Calculated properties

At the r²SCAN level, As2 Cr1 in C2/m shows a volume of the unit cell (12 atoms) of 181.2 Å³ and a volume per atom of 15.10 Å³.
At the r2SCAN+rVV10 level, Mo1 S1 Se1 in P-3m1 shows a volume of the unit cell (Z = 2) of 117.1 Å³.
At the r²SCAN level, CoBiS2 in C2/m shows a volume of the unit cell (Z = 2) of 158.5 Å³.
According to r²SCAN, Al1 Ga1 P2 in P3m1 has a volume of the unit cell (12 atoms) of 244.9 Å³ and a volume per atom of 20.41 Å³.
At the SevenNet-l3i5 (machine-learned potential) level, Lu1 O8 Ta2 Y1 in P2 shows a volume of the unit cell (Z = 1) of 151.8 Å³.
According to r²SCAN, Ca15PoS14 in Immm has a volume of the unit cell of 1427 Å³ and a number of formula units Z of 2.
According to mBEEF, Hf1 In1 Zn1 Zr1 in P4mm has a volume of the unit cell (4 atoms) of 78.31 Å³.
At the r²SCAN level, Ba4 Ge19 Zn4 in R3 shows a volume of the unit cell (hexagonal axes, Z = 6) of 3757 Å³ and a volume per atom of 23.19 Å³.
According to HSE06, B3 O6 Y1 in C2 has a volume of the unit cell of 248.0 Å³, a number of formula units Z of 2 and a volume per atom of 12.40 Å³.
According to r2SCAN+rVV10, In2 Na2 O6 Sn1 in C2/m has a volume of the unit cell (Z = 2) of 291.1 Å³.
According to GGA-PBEsol, Ag1 As2 Au1 Ca2 in Pmma has a volume of the unit cell (12 atoms) of 261.1 Å³.
According to vdW-DF-C09, beta-MoB in Cmcm has a volume of the unit cell of 82.05 Å³ and a number of formula units Z of 4.
At the MACE-MPA-0 (machine-learned potential) level, O8 Se3 Te1 in C2 shows a volume of the unit cell (24 atoms) of 379.8 Å³.
At the r²SCAN level, layered Cs3Sb2I9 shows a volume of the unit cell (Z = 1) of 662.9 Å³.
According to r2SCAN+D4, Mg1 O2 Zn1 in P3m1 has a volume of the unit cell of 46.92 Å³ and a number of formula units Z of 1.
According to r²SCAN, B3 N6 Na1 Pb4 in Im-3m has a volume of the unit cell (Z = 2) of 433.7 Å³.
According to r²SCAN, As1 Eu4 La4 Sb3 in Amm2 has a volume of the unit cell of 781.4 Å³ and a number of formula units Z of 2.
At the r2SCAN+rVV10 level, BiAs3Te6 in Cm shows a volume of the unit cell of 619.2 Å³ and a number of atoms in the cell of 20.
According to MACE-MPA-0 (machine-learned potential), epsilon-Fe has a volume of the unit cell of 20.12 Å³ and a number of atoms in the cell of 2.
According to GGA-PBEsol, Ba2 N2 Ru1 in I4/mmm has a volume of the unit cell of 219.8 Å³ and a number of formula units Z of 2.
According to PBE+D3(BJ), Al8Te3Se3S2 in P3m1 has a volume of the unit cell of 413.5 Å³ and a number of formula units Z of 1.
At the PET-MAD-S 1.6 (machine-learned potential) level, Na2SnGeF4Br2 in Pm shows a volume of the unit cell of 201.5 Å³, a number of atoms in the cell of 10 and a volume per atom of 20.15 Å³.
At the r²SCAN level, Ag5 Pd4 in I4/mmm shows a volume of the unit cell of 290.3 Å³, a number of formula units Z of 2 and a volume per atom of 16.13 Å³.
According to PET-OMAD-S (machine-learned potential), S1 Se3 Sr4 in Cmmm has a volume of the unit cell (16 atoms) of 462.9 Å³ and a volume per atom of 28.93 Å³.